MgRuCuSn in F-43m
functional: r2SCAN
remark: metallic, and in good metals electrons carry most of the heat
κ_el at 300 K from the Wiedemann–Franz relation: 46 W/m·K
ratio of bulk modulus to shear modulus: 3.71
longitudinal sound velocity v_L: 4.72 km/s
transverse wave speed c_T: 2.10 km/s
mean sound speed: 2.37 km/s
T_Debye: 283 K
amorphous limit of the lattice thermal conductivity: 0.80 W/m·K

YAlC in Cmcm, #63
functional: r2SCAN+rVV10
remark: metallic, and in good metals electrons carry most of the heat
charge-carrier thermal conductivity LσT at 300 K calculated with r²SCAN: 33 W/m·K
ratio of bulk modulus to shear modulus: 1.42
longitudinal sound velocity v_L: 6.97 km/s
transverse wave speed c_T: 4.20 km/s
mean sound speed: 4.65 km/s
T_Debye: 546 K
amorphous limit of the lattice thermal conductivity: 1.3 W/m·K